compound & space group & theory & calculated band gap [eV] \\
\hline
FePSe & P21/c & r2SCAN & 1.20 \\
AsCu2NaS4 & I-42m, tetragonal & HSE06 & 1.97 \\